First-principles data

S2Se2SnW (P3m1, no. 156) / optB88-vdW / unit-cell volume 136.3 Å³ / number of atoms in the cell 6